r2SCAN+rVV10 gives SrPdSb [Pnma] a formation energy of -0.99 eV per atom.
r2SCAN meta-GGA gives Sc2SiSe [Cmcm] a bulk modulus of 93 GPa.